Computed values

We ran r²SCAN on TaWRh6 [P4/mmm] and found that its energy above hull is 16 meV/atom, its cohesive energy is 6.52 eV/atom, its states at Fermi level is 0.55 per eV per atom, its unenhanced Sommerfeld coefficient is 10.32 mJ/(mol K²), its density is 14.31 g/cm³ and its formation energy with spin-orbit coupling is -0.445 eV/atom.

When Mo1 N2 Ti1 [I4_1/amd, no. 141] is calculated with PBEsol+DMFT, the electronic heat capacity coefficient γ is 6.688 mJ/(mol K²).